Computed values

tetragonal Pt₈Ti (space group I4/mmm, #139) by r²SCAN, for its lowest face => surface formation energy per unit area 1.86 J/m², work function Φ 5.41 eV